First-principles data

formula  symmetry  functional  remark  result
KIrTe$_{2}$  R-3m, No. 166  GGA-PBEsol  -  volume of the conventional unit cell (hexagonal axes) 328.4 Å³; number of atoms in the cell 12; volume per atom 27.36 Å³
TiSb2  I4/mmm  HSE  -  volume of the conventional unit cell (Z = 2) 125.2 Å³; volume per atom 20.87 Å³
La$_{3}$FeInS$_{7}$  P6$_{3}$, No. 173  PET-OMat-S (machine-learned potential)  not the ground state  volume of the conventional unit cell 571.0 Å³; number of formula units Z 2
Na$_{3}$ScBr$_{6}$  C2/m, No. 12  r2SCAN+rVV10  -  volume of the conventional unit cell (20 atoms) 574.8 Å³
Sr$_{3}$Fe$_{2}$PbO$_{9}$  P-3m1, No. 164  GGA-PBEsol  doubtful: it relaxed to a cell whose proportions differ from the given one's by over 8%  volume of the conventional unit cell (Z = 1) 191.6 Å³
CdHgSe$_{2}$  Pmn2$_{1}$, No. 31  Stillinger-Weber (force field)  -  volume of the conventional unit cell 223.3 Å³; number of formula units Z 2
cubic BaPbO$_{3}$  -  GGA-PBEsol  -  volume of the conventional unit cell (Z = 1) 78.66 Å³; volume per atom 15.73 Å³
Zr$_{5}$Os  Cmcm, No. 63  r2SCAN+rVV10  -  volume of the conventional unit cell 520.1 Å³; number of atoms in the cell 24
HfNb$_{2}$N$_{3}$  C2/m, No. 12  GGA-PBEsol  -  volume of the conventional unit cell (24 atoms) 259.7 Å³
Y2W3O12  C2/c  r²SCAN  -  volume of the conventional unit cell 916.6 Å³; number of atoms in the cell 68
GeSiO4  C2  HSE  -  volume of the conventional unit cell (24 atoms) 439.0 Å³
CdZnPb$_{2}$As$_{4}$  I-4, No. 82  r²SCAN  -  volume of the conventional unit cell 452.6 Å³; number of atoms in the cell 16; volume per atom 28.29 Å³